We ran DFT (r2SCAN) on Ga3Y2Si2 (C2/m, #12) and found that its lightness in the CIE L*a*b* color space is 82, its CIE a* is 0.00, its color parameter b* is 0.00 and its chroma C* is 0.00.
When MoAs4 (C2/c, #15) is calculated with DFT (r2SCAN), the lightness in the CIE L*a*b* color space is 73, the CIE a* is -1, the color parameter b* is -3 and the chroma C* is 3.
We ran DFT (r2SCAN) on RhMgSr (Pnma, #62) and found that its lightness in the CIE L*a*b* color space is 78, its CIE a* is 0.00, its color parameter b* is -1 and its chroma C* is 1.
When LaMg8 (I4/mmm) is calculated with DFT (r2SCAN), the lightness in the CIE L*a*b* color space is 91, the CIE a* is -3, the color parameter b* is 4 and the chroma C* is 5.
When Ni8Nb (I4/mmm, #139) is calculated with DFT (r2SCAN), the lightness in the CIE L*a*b* color space is 85, the CIE a* is 1, the color parameter b* is -1 and the chroma C* is 1.
We ran DFT (r2SCAN) on Pt2FeMo (I4/mmm, #139) and found that its lightness in the CIE L*a*b* color space is 81, its CIE a* is -1, its color parameter b* is 0.00 and its chroma C* is 1.
When Hf4C2AsTe (P-6m2, #187) is calculated with DFT (r2SCAN), the lightness in the CIE L*a*b* color space is 74, the CIE a* is 0.00, the color parameter b* is 14 and the chroma C* is 14.
When BiGaLa2 (Cmcm, #63) is calculated with r2SCAN+rVV10, the lightness in the CIE L*a*b* color space is 71, the CIE a* is 1, the color parameter b* is -1 and the chroma C* is 1.
We ran DFT (r2SCAN) on MgRhZn4 (Pmma) and found that its lightness in the CIE L*a*b* color space is 80, its CIE a* is 2, its color parameter b* is 1 and its chroma C* is 2.
We ran DFT (r2SCAN) on Mg9YLa2 (R-3m, #166) and found that its lightness in the CIE L*a*b* color space is 84, its CIE a* is 0.00, its color parameter b* is 4 and its chroma C* is 4.
When CuRhSrSb2 (P4/nmm, #129) is calculated with DFT (r2SCAN), the lightness in the CIE L*a*b* color space is 72, the CIE a* is 7, the color parameter b* is 1 and the chroma C* is 7.
When Zn2PtSr (R3m, #160) is calculated with DFT (r2SCAN), the lightness in the CIE L*a*b* color space is 82, the CIE a* is -2, the color parameter b* is 13 and the chroma C* is 13.
We ran DFT (r2SCAN) on Ir2FeTi (P4/mmm, #123) and found that its lightness in the CIE L*a*b* color space is 81, its CIE a* is -1, its color parameter b* is -1 and its chroma C* is 2.
We ran DFT (r2SCAN) on PdRu2La6 (C2/m, #12) and found that its lightness in the CIE L*a*b* color space is 77, its CIE a* is -2, its color parameter b* is 1 and its chroma C* is 2.
When Ni2Ti2Sc (P4/mbm, #127) is calculated with DFT (r2SCAN), the lightness in the CIE L*a*b* color space is 77, the CIE a* is 0.00, the color parameter b* is 3 and the chroma C* is 3.
When InRuScY (P4mm, #99) is calculated with DFT (r2SCAN), the lightness in the CIE L*a*b* color space is 76, the CIE a* is 4, the color parameter b* is 1 and the chroma C* is 4.
We ran DFT (r2SCAN) on Zn6CuPt5 (Cmmm, #65) and found that its lightness in the CIE L*a*b* color space is 80, its CIE a* is 1, its color parameter b* is 7 and its chroma C* is 7.
When ZrRhIrIn (F-43m) is calculated with DFT (r2SCAN), the lightness in the CIE L*a*b* color space is 70, the CIE a* is 9, the color parameter b* is -4 and the chroma C* is 10.
When MoTiB4 (Immm, #71) is calculated with DFT (r2SCAN), the lightness in the CIE L*a*b* color space is 85, the CIE a* is -2, the color parameter b* is 11 and the chroma C* is 12.
When In3Sc2Sr (P4/mmm, #123) is calculated with DFT (r2SCAN), the lightness in the CIE L*a*b* color space is 79, the CIE a* is -2, the color parameter b* is 6 and the chroma C* is 7.
We ran DFT (r2SCAN) on ScAg2Zn10 (Fmmm) and found that its lightness in the CIE L*a*b* color space is 81, its CIE a* is 2, its color parameter b* is -4 and its chroma C* is 5.
We ran DFT (r2SCAN) on ZrNiCuIn (F-43m) and found that its lightness in the CIE L*a*b* color space is 70, its CIE a* is 5, its color parameter b* is -3 and its chroma C* is 5.
When Ti5Fe4Ir (P4/mmm) is calculated with DFT (r2SCAN), the lightness in the CIE L*a*b* color space is 76, the CIE a* is 2, the color parameter b* is 2 and the chroma C* is 3.
When CaNbRh (P4/nmm) is calculated with r2SCAN+rVV10, the lightness in the CIE L*a*b* color space is 82, the CIE a* is -4, the color parameter b* is 6 and the chroma C* is 7.